Calculated properties

Q: What does r²SCAN give for Fe5PdPt6 (space group #65)?
A: The unit cell volume (Z = 2) is 340.3 Å³ and the volume per atom is 14.18 Å³.

Task: estimate the r²SCAN result for Mo2Na2O12TlW2 (space group #115).
Answer: conventional cell volume 234.1 Å³, number of formula units Z 1 and volume per atom 12.32 Å³

Q: What does r²SCAN give for Ba2Pt2Ag (space group Immm)?
A: The cell volume V (10 atoms) is 263.5 Å³.

Q: What does optB88-vdW give for BaPtGaPbGe (space group Aem2)?
A: The conventional cell volume is 509.1 Å³ and the number of atoms in the cell is 20.

Q: What does PBEsol give for CrMoN4Ta2 (space group #187)?
A: The unit cell volume is 77.96 Å³ and the number of formula units Z is 1.

Q: What does r²SCAN+rVV10 give for Ag4Sc3Zn2 (space group #66)?
A: The unit cell volume (Z = 4) is 652.0 Å³.

Task: estimate the r²SCAN result for HfTa2VC3 (space group R3m).
Answer: volume of the unit cell (hexagonal axes, Z = 3) 254.4 Å³

Task: estimate the PBEsol result for CaPb2O5 (space group P-1).
Answer: cell volume V 234.8 Å³ and number of atoms in the cell 16

Q: What does PBE give for CoFeNi (space group #10)?
A: The unit-cell volume is 67.02 Å³ and the number of atoms in the cell is 6.

Task: estimate the PBEsol result for CrNSiTi (space group #160).
Answer: cell volume V (hexagonal axes) 136.3 Å³ and number of formula units Z 3

Q: What does LDA give for O4Ru (space group #15)?
A: The volume of the conventional unit cell is 259.4 Å³ and the number of atoms in the cell is 20.

Task: estimate the r²SCAN+rVV10 result for Cs2KBiBr6 (space group C2/m).
Answer: unit cell volume (Z = 2) 797.4 Å³

Q: What does r²SCAN+rVV10 give for C8H11Cl2N3O4 (space group P-1)?
A: The unit cell volume is 571.2 Å³ and the number of formula units Z is 2.

Q: What does MACE-MPA-0 (machine-learned potential) give for GeO4Sn (space group #109)?
A: The volume of the conventional unit cell is 268.1 Å³, the number of formula units Z is 4 and the volume per atom is 11.17 Å³.

Q: What does PET-OMat-S (machine-learned potential) give for Co2Cu3Ni6Ru4 (space group #12)?
A: The unit cell volume is 355.1 Å³, the number of atoms in the cell is 30 and the volume per atom is 11.84 Å³.

Q: What does GFN1-xTB (tight binding) give for GeSi (space group #51)?
A: The volume of the unit cell (4 atoms) is 92.39 Å³ and the volume per atom is 23.10 Å³.

Q: What does r²SCAN give for CdGeK2O4 (space group #82)?
A: The conventional cell volume is 265.1 Å³ and the number of atoms in the cell is 16.

Task: estimate the r²SCAN+U result for Fe7O20P4 (space group #2).
Answer: unit cell volume (31 atoms) 352.8 Å³

Q: What does HSE12 give for Ag4Ni (space group #71)?
A: The unit cell volume (10 atoms) is 162.0 Å³ and the volume per atom is 16.20 Å³.

Q: What does Hartree-Fock give for Ca2O6SrW (space group #12)?
A: The unit cell volume (Z = 2) is 288.0 Å³ and the volume per atom is 14.40 Å³.

Task: estimate the r²SCAN result for Pb2CuPaS5 (space group Cmc21).
Answer: unit cell volume (Z = 4) 868.7 Å³

Q: What does LDA give for CuP2Si (space group #115)?
A: The unit cell volume is 68.15 Å³ and the number of formula units Z is 1.

Task: estimate the r²SCAN result for HfN2Nb (space group #40).
Answer: cell volume V (32 atoms) 356.0 Å³

Task: estimate the PBEsol result for Ag2CdSiSe2Te2 (space group C2).
Answer: unit cell volume 440.8 Å³ and number of formula units Z 2